Ca$_{3}$AlN$_{3}$ (calcium aluminum nitride) (space group P2$_{1}$/c, No. 14), N-site vacancy, crystallographic site 4e, x/a = 0.34, y/b = 0.07, z/c = 0.68 | DFT-HSE06 | acceptor ionization energy (0/-) 3.45 eV | (0/-) defect level below the bottom of the conduction band 0.19 eV
epsilon-Ag3Sn (space group Pmmn), -0.75% uniaxial strain along [010] | DFT-r2SCAN | frequency of the lowest Γ-point optical mode (negative values denote imaginary frequencies) 60.76 cm⁻¹
ordered Hf$_{0.8}$Ti$_{0.2}$N (3 1 0) (space group I4/m, No. 87), outermost layer Hf$_{4}$TiN$_{5}$, subsurface Hf$_{4}$TiN$_{5}$ | DFT-r2SCAN | directionally averaged tensile surface stress 4.5 N/m
monoclinic Ba$_{3}$As$_{14}$(001)/rock-salt KI(100) interface | r2SCAN+rVV10 with HSE06 band edges | valence band offset (Ba$_{3}$As$_{14}$ relative to KI) 0.02 eV | conduction band offset (Ba$_{3}$As$_{14}$ relative to KI) -2.93 eV
Ta-Ni compound TaNi$_{5}$ (space group Cmmm, No. 65), ε$_{biax}$ = -0.75% in the (001) plane | DFT-HSE06 | computed band gap 0.0 eV
PtSe$_{4}$ (platinum selenide) (space group P2$_{1}$/c, No. 14) | r2SCAN+SOC (remark: The undoped crystal's own electrons and holes change the coefficient by 10 μV/K or more up to 10²¹ per cm³ at 300 K, up to 10²¹ at 600 K and up to 10²¹ at 900 K, and the second set's often at heavier doping and lower temperature too. Those values, of which some even have their sign reversed, hang on the overlap, and on giving electrons and holes the same relaxation time. r2SCAN can close a real gap. HSE06 gives these bands no gap) | S (undoped, 300 K) -11 μV K⁻¹ | S (undoped, 600 K) -15 μV K⁻¹ | S (undoped, 900 K) -13 μV K⁻¹
Eu$_{2}$OI$_{2}$ (space group Ibam, No. 72) | r2SCAN+rVV10 | Eu 5d partial density of states at the Fermi level per eV per Eu atom 0.010 | Eu 4f partial density of states at the Fermi level per eV per Eu atom 0.30 | O 2p partial density of states at the Fermi level per eV per O atom 0.013 | I 5p partial density of states at the Fermi level per eV per I atom 0.005
ZrMo$_{2}$SiC$_{4}$ (space group P3m1, No. 156), ε$_{biax}$ = +1% in the (11$\bar{2}$0) plane | TM | computed band gap 0.0 eV